First-principles data

ordered ZnSe$_{0.2}$Te$_{0.8}$ (space group No. 160) / PET-OMat-S (machine-learned potential) / unit cell volume (hexagonal axes, 30 atoms): 850.9 Å³
La$_{3}$Sc (space group No. 44) / PET-OMat-S (machine-learned potential) / unit cell volume (8 atoms): 273.3 Å³
La2ZnSi (space group P4/mmm) / r2SCAN meta-GGA / unit cell volume: 103.3 Å³ / number of atoms in the cell: 4 / volume per atom: 25.82 Å³
Sc$_{2}$Mg (space group No. 194) / r2SCAN meta-GGA / unit cell volume (Z = 2): 145.2 Å³ / volume per atom: 24.20 Å³
1T-zirconium ditelluride / r2SCAN+rVV10 / unit cell volume (3 atoms): 92.73 Å³
Li$_{3}$YBi$_{2}$ (space group No. 164) / DFT (PBEsol) / unit cell volume (Z = 1): 131.4 Å³
L10 NiCu / EAM (force field) / unit cell volume (Z = 1): 23.10 Å³
La$_{3}$Ni$_{8}$Cu (space group No. 160) / r2SCAN meta-GGA / unit cell volume (hexagonal axes, Z = 3): 543.2 Å³